Simulation summary

formula & space group & system & functional & remark & result \\
\hline
PdPtAuTe4 & Imma, orthorhombic & - & r2SCAN+rVV10 & - & ρλ figure of merit along the worst transport axis 41.4 ×10⁻¹⁶ Ω m² \\
anti-Ruddlesden-Popper Ca4Sb2O & - & - & r2SCAN+rVV10 & - & elastic constant C11 115 GPa; elastic constant C12 26.4 GPa; elastic constant C13 29.0 GPa; elastic constant C33 99.4 GPa; elastic constant C44 32.0 GPa; elastic constant C66 46.6 GPa \\
MgSb2Te4 & R-3m & - & r2SCAN+rVV10 & - & 1D u_rms(Mg) at 298 K 0.123 angstrom; 1D u_rms(Sb) at 298 K 0.120 angstrom; 1D u_rms(Te) at 298 K 0.109 angstrom \\
Sc3AlN4 & C2/m, monoclinic & - & SevenNet-0 (machine-learned potential) & - & energy relative to the P2/m ordering -19.77 meV atom⁻¹ \\
Ir2P(111) deposited on ZrSe2(0001) & - & - & r2SCAN+rVV10 & this method failed a lab check: work of separation & interface separation energy 1.44 J/m^2 \\
IrPSe & Pmn2_1, orthorhombic & - & DFT (LDA) & - & theoretical direct gap Eg,dir 1.348 eV \\
NiAuSe2 & P6_3/mmc, hexagonal & - & DFT-r2SCAN & - & EFG tensor eigenvalue Vzz for Ni 2.47 ×10²¹ V/m²; electric field gradient asymmetry η at the nickel nucleus 0.00; Ni quadrupolar coupling constant CQ (absolute value) 9.69 MHz; frequency of the uppermost Ni NQR line 4.85 MHz; EFG tensor eigenvalue Vzz for Se 3.04 ×10²¹ V/m²; electric field gradient asymmetry η at the selenium nucleus 0.00 \\
Al2SnTe & I-42d, tetragonal & - & derived from AMSET without the carriers' screening of phonons (r2SCAN's bands fitted to HSE06's, with spin-orbit coupling), and from the phonons' Boltzmann equation (r2SCAN+rVV10) & - & maximum p-type thermoelectric figure of merit at 900 K (κL scaled from 300 K) 0.59 \\
Sc3Pd4In4 & Immm, orthorhombic & - & DFT-r2SCAN & - & ⟨q_Bader⟩(Sc) 1.58 e; ⟨q_Bader⟩(Pd) -1.28 e; ⟨q_Bader⟩(In) 0.09 e \\
In3AlN2Sb2 & Pm, monoclinic & - & HSE12s & - & average DOS within approximately ±0.4 eV of the Fermi level 0.206 states/eV per atom \\
vertical YOI/PtTe2 heterostructure of monolayers & - & - & r2SCAN+rVV10 & - & areal binding energy 11.9 meV/Å^2; vdW gap width 3.87 angstrom; interface dipole (ID) -0.149 eV \\
Sr3MgIr2O9 & P-3m1, trigonal & - & DFT-r2SCAN & has imaginary modes; without LO-TO splitting & top zone-centre optical mode 803 cm-1 \\
MgMn2O8 & P-3m1, trigonal & - & r2SCAN+rVV10 shifted to the HSE06 gap & - & long-wavelength index of refraction 2.32; electronic dielectric constant 5.37; real refractive index (589 nm) 2.57; double refraction at long wavelengths 0.031; 589 nm birefringence 0.039; Abbe number 5.2 \\
Tl(0001) on Ni2Si(100) (Co2Si type) & - & - & r2SCAN+rVV10 & - & work of interfacial separation per unit area 1.76 J/m^2; metal–substrate work of adhesion Wa (not exceeding 2σ_metal) 0.94 J/m^2; contact angle θ 0 °; interfacial spacing d 1.93 angstrom \\
La2InGaO6 & P2_1/c, monoclinic & - & DFT-r2SCAN & - & electron occupation of the 2p subshell per oxygen atom 4.9; VBM-referenced center of mass of the occupied O 2p partial DOS -1.53 eV \\
Sn4SiGe5 & R3m & - & DFT-r2SCAN & - & wavenumber of the lowest-lying optical phonon at the Brillouin zone centre (negative if imaginary) 32.21 cm-1 \\
Cs3HBr2 & P-3m1, trigonal & - & r2SCAN+rVV10 & - & effective mass of electrons in the (001) plane 0.49 m₀; me* along c 0.56 m₀ \\
amorphous Zr2Al2O7 & - & La on Zr's site & DFT-HSE06 & this method missed its lab check; a learned potential made the glass; only 3 of 6 sites gave a value & σ of the vertical level E − EV over sites, q = 0 → -1 0.21 eV \\
NaHSe & R-3m, rhombohedral & - & MACE-MPA-0 (machine-learned potential) & - & atomic volume 20.3 Å³/atom \\
CdAsP & I2_12_12_1, orthorhombic & - & DFT-r2SCAN & - & O2 mass uptake (step 1) 25.7 % \\
orthorhombic PtSi & Pnma & dilute P solute & DFT-r2SCAN & it replaces Si; with a chemical potential of -0.44 eV for the replaced atom & impurity solution energy relative to its pure element 0.68 eV \\
CsLiUF8(001) surface & I-4, tetragonal & - & DFT-r2SCAN & - & surface energy σ 0.23 J/m^2 \\
NbS3 & P2_1/c, monoclinic & - & r2SCAN+rVV10 & - & enthalpy of formation -0.95 eV per atom \\
GeVO4 & I-4, tetragonal & - & r2SCAN+U & - & vibrational free energy F_vib at T = 50 K 75 meV atom⁻¹; vibrational free energy F_vib at T = 100 K 73 meV atom⁻¹; vibrational free energy F_vib at T = 200 K 62 meV atom⁻¹; vibrational free energy F_vib at T = 298 K 44 meV atom⁻¹; vibrational free energy F_vib at T = 600 K -44 meV atom⁻¹; vibrational free energy F_vib at T = 1000 K -215 meV atom⁻¹ \\